Simulation summary

## cerium titanium germanide CeTiGe in P4/nmm, tetragonal
DFT (r2SCAN) results
net magnetization: 0.8 μB/atom

## junction between InAs and AlAs0.4375Sb0.5625, pseudomorphic on InP(001)
HSE06+SOC results
CBO (second layer − the first layer): 1.08 eV
VBO (first layer − the second layer): 0.0826 eV
calculated E_g(first layer): 0.319 eV
calculated E_g(second layer): 1.48 eV